Computed values

Formula	Space group	Method	Result
Mn2Zr2CSi2	I4/mmm	GGA-PBEsol	unit cell volume (14 atoms) 190.5 Å³
hafnium ruthenium iron germanide (HfRuFeGe)	#216	r2SCAN+rVV10	cell volume (16 atoms) 224.1 Å³
Na4BaP2	R-3m	PET-MAD-S 1.6 (machine-learned potential)	unit cell volume (hexagonal axes, 21 atoms) 530.2 Å³
calcium lanthanum tantalum oxide (Ca₂LaTaO₆)	#12	r2SCAN meta-GGA	cell volume V 285.8 Å³; number of atoms in the cell 20
Ti₄CN₃	#221	r2SCAN meta-GGA	unit cell volume 76.96 Å³; number of formula units Z 1
Hf₃ZrCN	#38	PET-OMat-S (machine-learned potential)	unit cell volume 193.3 Å³; number of atoms in the cell 12
potassium selenide (KSe₈)	#139	r2SCAN meta-GGA	cell volume (18 atoms) 636.5 Å³
barium beryllium nitride (Ba₂BeN₂)	#139	revTPSS	cell volume (10 atoms) 203.6 Å³
fluorite-type PtSn₂	#225	MACE-MPA-0 (machine-learned potential)	unit cell volume 282.3 Å³; number of atoms in the cell 12
Cd₃P₂ (cadmium phosphide)	#224	r2SCAN+rVV10	unit-cell volume (10 atoms) 234.4 Å³
Li3LaTe3	R-3	r2SCAN+rVV10	unit cell volume (hexagonal axes, Z = 6) 1235 Å³; volume per atom 29.41 Å³
barium indium gallium germanide (BaInGa₂Ge)	#5	GGA-PBEsol	conventional cell volume (Z = 2) 239.5 Å³
Pb5(AsO4)3Cl	P63/m	r2SCAN+rVV10	cell volume V (42 atoms) 666.1 Å³; volume per atom 15.86 Å³
GaB4N3P2	R3m	GFN1-xTB (tight binding)	unit cell volume (hexagonal axes, Z = 3) 290.2 Å³
indium aluminum phosphide (In₂Al₅P₇)	#160	GGA-PBEsol	volume of the unit cell (hexagonal axes, 42 atoms) 915.1 Å³; volume per atom 21.79 Å³
BePo (beryllium polonide)	#186	HSE06 hybrid DFT	cell volume 99.68 Å³; number of atoms in the cell 4
RbPuSiS₄	#2	r2SCAN+rVV10	cell volume 360.2 Å³; number of formula units Z 2
hcp nickel	#194	SevenNet-0 (machine-learned potential)	unit-cell volume 21.59 Å³; number of atoms in the cell 2
Heusler TiFe₂Sn	#225	DFT-LDA	unit-cell volume (16 atoms) 205.7 Å³
lithium nickel niobium oxide (LiNiNbO₄)	#95	r2SCAN+U	conventional cell volume (Z = 4) 303.2 Å³; volume per atom 10.83 Å³
BaAgCuSiS₄	#82	HSE06 hybrid DFT	unit cell volume (Z = 2) 353.1 Å³
Cs₄I₃Cl	#65	r2SCAN+rVV10	volume of the conventional unit cell 842.6 Å³; number of formula units Z 2
SbInPAs	#160	rev-vdW-DF2	conventional cell volume (hexagonal axes, 12 atoms) 363.9 Å³
Zn₅S₄Se	#160	PET-OMat-S (machine-learned potential)	cell volume (hexagonal axes) 626.0 Å³; number of formula units Z 3; volume per atom 20.87 Å³